DFT results

1. GaAsSiS (P3m1): SevenNet-l3i5+D3(BJ) (machine-learned potential) unit cell volume (4 atoms) 86.77 Å³
2. Li5BO4 (Pmmn): r2SCAN meta-GGA unit cell volume 158.6 Å³, number of atoms in the cell 20, volume per atom 7.930 Å³
3. K3LuH2F4 (C2/m): r2SCAN+rVV10 unit cell volume (20 atoms) 368.6 Å³
4. AlAsSSe3 (P1): PET-MAD-S 1.6 (machine-learned potential) unit cell volume (6 atoms) 161.4 Å³
5. MnSc2Se4 (Fd-3m): r2SCAN meta-GGA unit cell volume (Z = 8) 1375 Å³
6. Sr2HfCl8 (C2/m): r2SCAN+rVV10 unit cell volume 626.6 Å³, number of atoms in the cell 22, volume per atom 28.48 Å³
7. Ga2AlN3 (Imm2): PET-OMAD-S (machine-learned potential) unit cell volume 132.9 Å³, number of formula units Z 2
8. Ta2Au3 (P4/nmm): DFT (PBEsol) unit cell volume (Z = 2) 170.7 Å³